First-principles data

| Formula | Space group | System | Theory | Remark | Result | experiment |
|---|---|---|---|---|---|---|
| Ce₆PuMg₂ intermetallic | C2/m | - | r2SCAN | - | Ce 5d contribution to N(E_F) in states per eV per Ce atom 0.50; Ce 4f contribution to N(E_F) in states per eV per Ce atom 1.10; Pu 6d contribution to N(E_F) in states per eV per Pu atom 0.27; Pu 5f contribution to N(E_F) in states per eV per Pu atom 0.59 | - |
| Pb₄Te₃I₂ | C2/m | - | r2SCAN+rVV10 | - | energy above the convex hull 21 meV atom⁻¹; cohesive energy of the solid 3.09 eV per atom; theoretical density 7.17 g/cm3; ΔE_f with SOC -0.463 eV per atom | - |
| junction between InP and Al₀.₃₁₂₅In₀.₆₈₇₅P on InP(001) | - | - | HSE06 + spin-orbit coupling | - | conduction band offset ΔE_c (positive if lower in InP) 0.416 eV; valence band offset ΔE_v (positive if lower in Al0.3125In0.6875P) 0.0344 eV; calculated band gap E_g of InP 1.38 eV; calculated band gap E_g of Al0.3125In0.6875P 1.83 eV | - |
| MgCu₂SiS₄ | I4̄2m | - | AK13 | doubtful | electron band mass 1.15 m0 | - |
| Cu₂Al₂TeSe₃(1 1 0) surface | C2 | terminated by Cu over Se, from the bulk band edges | r2SCAN | - | E_vac − E_CBM 3.76 eV | - |
| Sc₂FeRuIn₂ intermetallic | Amm2 | +1.2% uniaxial deformation along [100] | HSE06 | - | minimum optical phonon frequency ω_min at the Γ point (imaginary modes negative) 114.3 cm-1 | - |
| Fe₃Co₅ intermetallic | I4mm | - | r2SCAN | - | real permittivity ε′ at 633 nm -3.6; ε_2 at 633 nm 18 | - |
| cobalt zirconium oxide Co₃ZrO₅ | P2₁/m | - | r2SCAN+U | - | atomic volume 10.2 Å^3/atom | - |
| W₄Cr intermetallic | I4/m | - | r2SCAN | - | plasma frequency 6.31 eV; Fermi-surface rms average of v_F 7.12 ×10⁵ m/s; product of resistivity and mean free path 9.34 ×10⁻¹⁶ Ω m²; smallest principal plasma frequency 6.25 eV; maximum plasma energy ħω_p 6.43 eV; resistivity × MFP along the best axis 9.04 ×10⁻¹⁶ Ω m² | - |
| MgAs2 | I4122 | - | LDA | - | incompressibility 44 GPa | - |
| D023 ZrAl₃(1 0 1) surface | I4/mmm | terminated by Al over Al and Zr | r2SCAN | - | work function 4.14 eV | ZrAl3 (phase not stated): work function = 3.31 eV (1400 K, approximate) |
| calcium manganese oxide Ca₂Mn₃O₈ | C2/m | at a temperature of 600 K | r2SCAN+U | - | upper cut-off frequency enclosing 50% of the integrated spectral thermal conductivity κ(ω) 91 cm-1; upper cut-off frequency enclosing 90% of the integrated spectral thermal conductivity κ(ω) 241 cm-1 | - |
| InAlSeS2 | Cmc21 | electrons | HSE06 + spin-orbit coupling | - | Seebeck coefficient S at T = 600 K and doping concentration 1e+18 cm⁻³ -430 uV/K; Seebeck coefficient S at T = 600 K and doping concentration 1e+19 cm⁻³ -240 uV/K; Seebeck coefficient S at T = 600 K and doping concentration 1e+20 cm⁻³ -108 uV/K; Seebeck coefficient S at T = 600 K and doping concentration 1e+21 cm⁻³ -75 uV/K | - |
| GaGeSb | P3̄m1 | neutral antisite Sb on the Ge sublattice, 24-atom simulation cell, with respect to the elemental phases | SevenNet-l3i5 (machine-learned potential) | - | E_form 0.58 eV | - |
| Mg₃In intermetallic | Pmmm | - | r2SCAN | - | DOS at E_F 0.35 per eV per atom | - |
| molybdenum sulfide MoS₂ | R3̄m | - | rVV10 | - | C13 21.05 GPa; C33 66.03 GPa; C44 14.92 GPa; Poisson's ratio (Hill) 0.214 | - |